DFT results

BaAgInP$_2$ [C2/m, monoclinic] by r2SCAN+rVV10 => In 5p electron count per atom (filled states) 1.9, P 3p electron count per atom (filled states) 4.3, normalized first moment of the occupied P 3p projected density of states about the VBM -2.75 eV
In$_8$Sn$_2$Bi [C2/m, monoclinic] by r2SCAN meta-GGA => density of states at the Fermi energy including spin-orbit interaction 0.47 per eV per atom
L21 Fe$_2$VAl, (110) surface, Fe$_2$VAl-terminated, with Fe$_2$VAl beneath by r2SCAN meta-GGA => Fe surface-atom displacement along the outward normal, referenced to the slab center -0.10 Å, V surface-atom displacement along the outward normal, referenced to the slab center -0.10 Å, Al surface-atom displacement along the outward normal, referenced to the slab center 0.16 Å
CeCuOTe [P4/nmm, tetragonal], (100) surface, 8.1 Å film by PBEsol+SOC => surface energy γ 0.71 J/m^2
Ba$_2$S$_3$ [I4$_1$md, tetragonal] by r2SCAN+U+rVV10 => static dielectric constant ε$_0$ 12.8
AgCuAl2S4 [I-42m], electrons by r2SCAN with spin–orbit coupling => thermopower at 300 K for a doping level of 1e+18 cm⁻³ -319 uV/K, thermopower at 300 K for a doping level of 1e+19 cm⁻³ -140 uV/K, thermopower at 300 K for a doping level of 1e+20 cm⁻³ -38 uV/K
Zn3Ru [P63/mmc] by SOGGA => formation energy from the elements -0.10 eV atom⁻¹
Fr$_3$As$_2$Br$_9$ [P$\bar{3}$m1, trigonal] by HSE06 hybrid DFT => computed band gap 2.61 eV